formula & space group & method & cell volume (48 atoms) [Å³] & volume per atom [Å³] \\
\hline
Ca$_3$V$_2$O$_7$ & No. 36 & r2SCAN+U & 554.4 & 11.55 \\